Simulation summary

Compound & Symmetry & Method & Remark & Highest phonon at Γ with LO-TO splitting [cm⁻¹] & experiment \\
\hline
diamond (carbon) & - & rev-vdW-DF2 & the same as without the splitting, since it has no polar mode & 1296 & zone-centre LO phonon 1332 cm⁻¹ (diamond) \\
honeycomb sodium iridate & - & HSE06+D3 & - & 645 & - \\
Li3NiCoMnO6 & C2 & DFT-PBE & - & 610 & - \\